Within r²SCAN, MgCu4P2 (No. 136) is found to have a total spin moment per formula unit of 0.00 μB. Within r²SCAN, SrAg2S2 (No. 164) is found to have a total spin moment per formula unit of 0.00 μB. Within r²SCAN+U, BaPu(PO4)2 (No. 12) is found to have a total spin moment per formula unit of 4.00 μB. VWS3Se (No. 156) was studied in v2-sregTM (remark: another spin order may be lower), where its total spin moment per formula unit equals 0.90 μB. SrPbRu2O6 (No. 44) was studied in GGA-PBE (remark: another spin order may be lower), where its total spin moment per formula unit equals 3.64 μB. MgCrSi4O10 (No. 130) was studied in GGA-PBEsol (remark: other calculations of this phase find no net moment), where its total spin moment per formula unit equals 4.0 μB. manganese monoboride (MnB) (No. 63) was studied in LDA, where its total spin moment per formula unit equals 1.71 μB. Mg4ZrN4 (No. 63) was studied in HSE, where its total spin moment per formula unit equals 0.00 μB. HfCu6Ga6 (No. 71) was studied in r²SCAN, where its total spin moment per formula unit equals 0.00 μB. Sc2FeRu2Rh3B2 (No. 55) was studied in r²SCAN, where its total spin moment per formula unit equals 0.00 μB. Within r²SCAN+rVV10, H2O (I41/amd) is found to have a total spin moment per formula unit of 0.00 μB. TiFe4Rh (No. 216) was studied in r²SCAN, where its total spin moment per formula unit equals 10.23 μB. Gd2Pt6Cu2B (No. 38) was studied in r²SCAN (remark: the magnetic order is undecided), where its total spin moment per formula unit equals 14.15 μB. Within r²SCAN, SnB6O4N4 (No. 5) is found to have a total spin moment per formula unit of 0.00 μB. Within r²SCAN, NaHf2RuBi2 (No. 123) is found to have a total spin moment per formula unit of 0.00 μB. Within LDA (VWN), Ba3FeSn2O9 (No. 164) is found to have a total spin moment per formula unit of 4.00 μB. Within HSE, NaAg3O2 (No. 72) is found to have a total spin moment per formula unit of 0.00 μB. Within GGA-PBEsol, KLiMnCl6 (P312) (remark: another spin order may be lower) is found to have a total spin moment per formula unit of 3.00 μB. Within r²SCAN+rVV10, Li3Ba3Sm2ScO9 (No. 20) (remark: 4f moments left out) is found to have a total spin moment per formula unit of 0.00 μB. CuAlSiSe4 (No. 82) was studied in r²SCAN+rVV10, where its total spin moment per formula unit equals 0.00 μB. K5AuO2I2 (No. 55) was studied in GGA-PBE, where its total spin moment per formula unit equals 0.00 μB. strontium disilicide (SrSi2) (No. 65) was studied in r²SCAN, where its total spin moment per formula unit equals 0.00 μB. Within r²SCAN+U, Ru2VO4F2 (Pbcn) (remark: the magnetic order is undecided) is found to have a total spin moment per formula unit of 0.00 μB. Within r²SCAN+U, Sr2LuCrO6 (No. 12) is found to have a total spin moment per formula unit of 1.0 μB. Within HSE, double perovskite strontium nickel molybdate (No. 87) (remark: other calculations of this phase find no net moment) is found to have a total spin moment per formula unit of 2.0 μB. Within GGA-PBE, NiS3 (No. 129) is found to have a total spin moment per formula unit of 0.00 μB. Within PBE+U, K2Na2V2O7 (No. 194) is found to have a total spin moment per formula unit of 0.00 μB. Within HISS, Mn2AlSi (P4/mmm) (remark: another spin order may be lower) is found to have a total spin moment per formula unit of 6.09 μB. Within r²SCAN, TiVOs6B16 (No. 38) is found to have a total spin moment per formula unit of 0.00 μB. Within r²SCAN+rVV10, CsRhNpS3 (No. 11) is found to have a total spin moment per formula unit of 0.00 μB. Fe3Co2Ni (No. 164) was studied in GGA-PBEsol, where its total spin moment per formula unit equals 12.18 μB. hafnium disilicide (HfSi2) (No. 70) was studied in r²SCAN, where its total spin moment per formula unit equals 0.00 μB.